Simulation summary

According to r²SCAN, orthorhombic AlIrLa (space group Pnma) has an unscreened Drude plasma frequency ħω_p of 2.99 eV, an unscreened plasma energy (minimum over polarisation directions) of 2.70 eV, a lowest bulk plasmon energy of 14.44 eV, an αs (opaque sample) of 48 %, a VLT (10 nm film) of 22 % and an energy width ΔE of the hyperbolic window of 0.00 eV.

According to r²SCAN+rVV10, Ba2IrAgN (space group P4/mmm) has an unscreened Drude plasma frequency ħω_p of 4.29 eV, an unscreened plasma energy (minimum over polarisation directions) of 3.30 eV, a lowest bulk plasmon energy of 10.67 eV, an onset of interband transitions of 0.75 eV, a Q_LSP (−ε′/ε″) at 633 nm of 0.24 and an αs (opaque sample) of 52 %.

At the r²SCAN level, tetragonal Zn7CuLa2 (space group P-4m2) shows an unscreened Drude plasma frequency ħω_p of 4.54 eV, an unscreened plasma energy (minimum over polarisation directions) of 4.01 eV, a lowest bulk plasmon energy of 12.51 eV, a Q_LSP (−ε′/ε″) at 633 nm of 0.52, an αs (opaque sample) of 33 % and a VLT (10 nm film) of 28 %.

According to r²SCAN, tetragonal Ni2CaP4 (space group I4/mmm) has an unscreened Drude plasma frequency ħω_p of 2.62 eV, an unscreened plasma energy (minimum over polarisation directions) of 2.23 eV, a lowest bulk plasmon energy of 17.67 eV, an αs (opaque sample) of 56 %, a VLT (10 nm film) of 35 % and an energy width ΔE of the hyperbolic window of 0.00 eV.

At the r²SCAN level, orthorhombic InLaGe (space group Cmcm) shows an unscreened Drude plasma frequency ħω_p of 3.34 eV, an unscreened plasma energy (minimum over polarisation directions) of 2.64 eV, a lowest bulk plasmon energy of 12.32 eV, an αs (opaque sample) of 41 %, a VLT (10 nm film) of 18 % and an energy width ΔE of the hyperbolic window of 0.00 eV.

At the r²SCAN level, tetragonal W3V2Ta (space group P4/mmm) shows an unscreened Drude plasma frequency ħω_p of 7.09 eV, an unscreened plasma energy (minimum over polarisation directions) of 6.30 eV, a lowest bulk plasmon energy of 15.21 eV, a Q_LSP (−ε′/ε″) at 633 nm of 0.05, an αs (opaque sample) of 35 % and a VLT (10 nm film) of 20 %.

According to r²SCAN, Ca3Cu2Sn3 (space group Cmcm) has an unscreened Drude plasma frequency ħω_p of 3.45 eV, an unscreened plasma energy (minimum over polarisation directions) of 2.79 eV, a lowest bulk plasmon energy of 12.75 eV, an αs (opaque sample) of 49 %, a VLT (10 nm film) of 24 % and an energy width ΔE of the hyperbolic window of 0.00 eV.

According to r²SCAN, tetragonal BiGaPd5 (space group P4/mmm) has an unscreened Drude plasma frequency ħω_p of 3.62 eV, an unscreened plasma energy (minimum over polarisation directions) of 3.29 eV, a Q_LSP (−ε′/ε″) at 633 nm of 0.49, an αs (opaque sample) of 35 %, a VLT (10 nm film) of 20 % and an energy width ΔE of the hyperbolic window of 0.00 eV.

According to r²SCAN, cubic InAu2Ce (space group Fm-3m) has an unscreened Drude plasma frequency ħω_p of 4.56 eV, an unscreened plasma energy (minimum over polarisation directions) of 4.50 eV, a lowest bulk plasmon energy of 12.25 eV, a Q_LSP (−ε′/ε″) at 633 nm of 0.76, an αs (opaque sample) of 34 % and a VLT (10 nm film) of 36 %.

At the r²SCAN level, Ni2RhP (space group Cmcm) shows an unscreened Drude plasma frequency ħω_p of 3.83 eV, an unscreened plasma energy (minimum over polarisation directions) of 3.38 eV, a lowest bulk plasmon energy of 22.49 eV, a Q_LSP (−ε′/ε″) at 633 nm of 0.12, an αs (opaque sample) of 40 % and a VLT (10 nm film) of 25 %.

At the r²SCAN+rVV10 level, rhombohedral PtNiTe3 (space group R-3m) shows an unscreened Drude plasma frequency ħω_p of 3.37 eV, an unscreened plasma energy (minimum over polarisation directions) of 2.07 eV, a lowest bulk plasmon energy of 18.79 eV, a Q_LSP (−ε′/ε″) at 633 nm of 0.19, an αs (opaque sample) of 40 % and a VLT (10 nm film) of 23 %.

At the r²SCAN level, orthorhombic In3Rh2TiZr2 (space group Amm2) shows an unscreened Drude plasma frequency ħω_p of 3.19 eV, an unscreened plasma energy (minimum over polarisation directions) of 2.22 eV, a lowest bulk plasmon energy of 13.53 eV, a Q_LSP (−ε′/ε″) at 633 nm of 0.09, an αs (opaque sample) of 41 % and a VLT (10 nm film) of 21 %.

At the r²SCAN level, tetragonal SnNi6Hf (space group P4/mmm) shows an unscreened Drude plasma frequency ħω_p of 2.51 eV, an unscreened plasma energy (minimum over polarisation directions) of 2.45 eV, a lowest bulk plasmon energy of 15.96 eV, a Q_LSP (−ε′/ε″) at 633 nm of 0.49, an αs (opaque sample) of 38 % and a VLT (10 nm film) of 23 %.

At the r²SCAN level, monoclinic Ag2RuLa3 (space group P2/m) shows an unscreened Drude plasma frequency ħω_p of 3.64 eV, an unscreened plasma energy (minimum over polarisation directions) of 3.50 eV, a lowest bulk plasmon energy of 10.91 eV, an αs (opaque sample) of 42 %, a VLT (10 nm film) of 22 % and an energy width ΔE of the hyperbolic window of 0.00 eV.

According to r²SCAN, Mg3Au5 (space group Cmmm) has an unscreened Drude plasma frequency ħω_p of 7.05 eV, an unscreened plasma energy (minimum over polarisation directions) of 6.60 eV, a Q_LSP (−ε′/ε″) at 633 nm of 1.5, an αs (opaque sample) of 20 %, a VLT (10 nm film) of 27 % and an energy width ΔE of the hyperbolic window of 0.00 eV.

According to r²SCAN+rVV10, monoclinic PtAg2NaBr8 (space group P2/m) has an unscreened Drude plasma frequency ħω_p of 1.34 eV, an unscreened plasma energy (minimum over polarisation directions) of 0.46 eV, a lowest bulk plasmon energy of 1.01 eV, a width of the transparency window above the plasmon of 0.00 eV, an αs (opaque sample) of 80 % and a VLT (10 nm film) of 71 %.

According to r²SCAN, Y5Ga2Sn2 (space group Cmce) has an unscreened Drude plasma frequency ħω_p of 1.92 eV, an unscreened plasma energy (minimum over polarisation directions) of 1.81 eV, a lowest bulk plasmon energy of 13.50 eV, a Q_LSP (−ε′/ε″) at 633 nm of 0.14, an αs (opaque sample) of 48 % and a VLT (10 nm film) of 40 %.

According to r²SCAN, orthorhombic Sn6Ag6Y (space group Immm) has an unscreened Drude plasma frequency ħω_p of 4.62 eV, an unscreened plasma energy (minimum over polarisation directions) of 3.85 eV, a lowest bulk plasmon energy of 11.83 eV, a Q_LSP (−ε′/ε″) at 633 nm of 0.54, an αs (opaque sample) of 29 % and a VLT (10 nm film) of 18 %.

According to r²SCAN, cubic NiSrBa3 (space group Pm-3m) has an unscreened Drude plasma frequency ħω_p of 2.56 eV, a lowest bulk plasmon energy of 5.35 eV, a Q_LSP (−ε′/ε″) at 633 nm of 0.42, an αs (opaque sample) of 42 %, a VLT (10 nm film) of 41 % and a mean ε2 over 800–2500 nm (interband only, no Drude term) of 25.

At the r²SCAN level, tetragonal CoTi4Ge (space group P4/mcc) shows an unscreened Drude plasma frequency ħω_p of 2.08 eV, an unscreened plasma energy (minimum over polarisation directions) of 1.97 eV, a lowest bulk plasmon energy of 17.41 eV, an αs (opaque sample) of 44 %, a VLT (10 nm film) of 23 % and an energy width ΔE of the hyperbolic window of 0.00 eV.

At the r²SCAN level, tetragonal SnLiK (space group I4/mmm) shows an unscreened Drude plasma frequency ħω_p of 2.97 eV, an unscreened plasma energy (minimum over polarisation directions) of 0.39 eV, a lowest bulk plasmon energy of 1.54 eV, a width of the transparency window above the plasmon of 0.82 eV and an αs (opaque sample) of 58 %.

At the r²SCAN level, CaAu2 (space group Imma) shows an unscreened Drude plasma frequency ħω_p of 5.34 eV, an unscreened plasma energy (minimum over polarisation directions) of 4.57 eV, a lowest bulk plasmon energy of 8.14 eV, a Q_LSP (−ε′/ε″) at 633 nm of 0.16 and an αs (opaque sample) of 40 %.

At the r²SCAN+rVV10 level, Sn2SbAs (space group R3m) shows an unscreened Drude plasma frequency ħω_p of 6.05 eV, an unscreened plasma energy (minimum over polarisation directions) of 5.45 eV, a lowest bulk plasmon energy of 15.19 eV, a Q_LSP (−ε′/ε″) at 633 nm of 0.55, an αs (opaque sample) of 27 % and a VLT (10 nm film) of 12 %.

According to r²SCAN, La5Ir2Pt2 (space group Cmce) has an unscreened Drude plasma frequency ħω_p of 2.27 eV, an unscreened plasma energy (minimum over polarisation directions) of 1.66 eV, a lowest bulk plasmon energy of 11.39 eV, a Q_LSP (−ε′/ε″) at 633 nm of 0.13, an αs (opaque sample) of 42 % and a VLT (10 nm film) of 27 %.

At the r²SCAN level, monoclinic Al11IrLa (space group C2/m) shows an unscreened Drude plasma frequency ħω_p of 5.39 eV, an unscreened plasma energy (minimum over polarisation directions) of 4.36 eV, a lowest bulk plasmon energy of 15.51 eV, a Q_LSP (−ε′/ε″) at 633 nm of 0.70, an αs (opaque sample) of 25 % and a VLT (10 nm film) of 14 %.

According to r²SCAN, cubic ZnPdRhMg (space group F-43m) has an unscreened Drude plasma frequency ħω_p of 5.56 eV, a lowest bulk plasmon energy of 15.29 eV, a Q_LSP (−ε′/ε″) at 633 nm of 0.21, an αs (opaque sample) of 40 %, a VLT (10 nm film) of 26 % and a mean ε2 over 800–2500 nm (interband only, no Drude term) of 20.

According to r²SCAN, tetragonal Rh4Fe3Sc (space group P4/mmm) has an unscreened Drude plasma frequency ħω_p of 3.80 eV, an unscreened plasma energy (minimum over polarisation directions) of 3.30 eV, an αs (opaque sample) of 42 %, a VLT (10 nm film) of 13 %, an energy width ΔE of the hyperbolic window of 0.00 eV and a mean ε2 over 800–2500 nm (interband only, no Drude term) of 27.

According to r²SCAN, orthorhombic InZnPdMg (space group Pmmm) has an unscreened Drude plasma frequency ħω_p of 7.75 eV, an unscreened plasma energy (minimum over polarisation directions) of 7.04 eV, a lowest bulk plasmon energy of 12.57 eV, a Q_LSP (−ε′/ε″) at 633 nm of 1.2, an αs (opaque sample) of 25 % and a VLT (10 nm film) of 26 %.

At the r²SCAN level, orthorhombic Ir3VMg2 (space group Cmmm) shows an unscreened Drude plasma frequency ħω_p of 1.93 eV, an unscreened plasma energy (minimum over polarisation directions) of 1.30 eV, a lowest bulk plasmon energy of 19.00 eV, an αs (opaque sample) of 41 %, a VLT (10 nm film) of 13 % and an energy width ΔE of the hyperbolic window of 0.00 eV.

According to r²SCAN, tetragonal InZr2Hf (space group P4/mmm) has an unscreened Drude plasma frequency ħω_p of 4.43 eV, an unscreened plasma energy (minimum over polarisation directions) of 4.24 eV, a lowest bulk plasmon energy of 15.58 eV, an αs (opaque sample) of 43 %, a VLT (10 nm film) of 25 % and an energy width ΔE of the hyperbolic window of 0.00 eV.

At the r²SCAN level, orthorhombic NiY2S (space group Cmcm) shows an unscreened Drude plasma frequency ħω_p of 3.06 eV, an unscreened plasma energy (minimum over polarisation directions) of 1.46 eV, a lowest bulk plasmon energy of 12.94 eV, a Q_LSP (−ε′/ε″) at 633 nm of 0.46, an αs (opaque sample) of 44 % and a VLT (10 nm film) of 41 %.

According to r²SCAN, orthorhombic Sn2PdRh (space group Pmc21) has an unscreened Drude plasma frequency ħω_p of 4.00 eV, an unscreened plasma energy (minimum over polarisation directions) of 3.10 eV, a lowest bulk plasmon energy of 15.18 eV, a Q_LSP (−ε′/ε″) at 633 nm of 0.02, an αs (opaque sample) of 44 % and a VLT (10 nm film) of 25 %.